According to SevenNet-l3i5 (machine-learned potential), Sr3CrN3 (P63/m) (remark: doubtful: it relaxed to a cell whose proportions differ from the given one's by over 8%) has a volume of the conventional unit cell of 303.1 Å³, a number of formula units Z of 2 and a volume per atom of 21.65 Å³. According to DFT-r2SCAN, Na₃LiSn₂O₆ (C2/m, no. 12) has a unit-cell volume of 277.4 Å³ and a number of formula units Z of 2. At the r²SCANh level, Cu17AuIn9Ga9O36 (P3m1) shows a unit cell volume of 881.3 Å³ and a number of formula units Z of 1. According to DFT (LDA), B1 lead telluride has a cell volume (8 atoms) of 256.5 Å³ and a volume per atom of 32.06 Å³.